First-principles data

formula & symmetry & functional & avg. Im ε_inter for λ from 800 to 2500 nm \\
\hline
Sc₂Ga₃Al & P6₃/mmc & r²SCAN & 32 \\
Sc₆GeSb₂Te₃ & C2/m & r²SCAN & 6.0 \\
Ag5Au6Zn & C2/m & r²SCAN & 12 \\
Rh₄Ge₃P & Pm & r²SCAN & 9.9 \\
CaPdZnSi2 & I-4m2 & r²SCAN & 20 \\
Y₆GeP₂S₃ & C2/m & r²SCAN & 2.3 \\
Pt₅GaP & P4/mmm & r²SCAN & 27 \\
Nb3NiSi3 & C2/m & r²SCAN & 40 \\